{"formula": "CoY6Se5", "sg": "#12", "xc": "HSE06 hybrid DFT", "computed band gap [eV]": 0.0}
{"formula": "ScFrF4", "sg": "#63", "xc": "HSE06 hybrid DFT", "computed band gap [eV]": 8.2}